Calculated properties

1. MgCd2ZnTeS3 in Cm: LDA cell volume (16 atoms) 389.9 Å³
2. Au2CuIn in P4/mmm: PBE cell volume 70.15 Å³, number of atoms in the cell 4, volume per atom 17.54 Å³